Calculated properties

| Crystal | Symmetry | Theory | Real dielectric function ε_1(633 nm) | ε_2 at 633 nm |
|---|---|---|---|---|
| NbCuGaAl | Pmmm | DFT (r2SCAN) | 8.5 | 16 |
| TiRh4 | I4/m | DFT (r2SCAN) | -19 | 46 |
| Ba₂PdAu₇ | P4̄m2 | DFT (r2SCAN) | -1.1 | 12 |
| Mg6Ga2Al | C2/m | DFT (r2SCAN) | -34 | 21 |
| TiVSb | Pmmn | DFT (r2SCAN) | 3.8 | 23 |
| Ti₃Ge | Pm3̄m | DFT (r2SCAN) | 2.3 | 17 |
| Sc5ZrAg4 | P4/mmm | DFT (r2SCAN) | -2.9 | 9.7 |
| Ba₂La₃S₆ | C2/m | r2SCAN+rVV10 | 4.4 | 0.92 |
| Mg₅Pd₆As | Cmmm | DFT (r2SCAN) | -8.0 | 11 |
| Sr₂Pd₃AgGa₄ | P4̄m2 | DFT (r2SCAN) | -14 | 11 |
| SrCa₂Mg | P4mm | DFT (r2SCAN) | -7.0 | 4.6 |
| Y₂MnIr₃ | R3̄m | DFT (r2SCAN) | -1.4 | 21 |